Computed values

DFT (PBEsol) gives Mg2AgO6I [R3] (R3 order with 88% unlike pairs) a relative energy vs. the R3 ordering with 100% heteroatomic pairs of 13.04 meV per atom.